Crystal, Symmetry, Functional, MLIP harmonic CV(298 K) [J/(mol K)]
chromium tin selenide (Cr2SnSe5), "Cmc2_1, #36", "PET-OMat, harmonic, at constant volume, on a structure that the potential relaxed and DFT didn't", 190.4
palladium indium selenide (PdIn2Se4), "P2_1/c, #14", "PET-MAD, harmonic, at constant volume, on a structure that the potential relaxed and DFT didn't", 167.3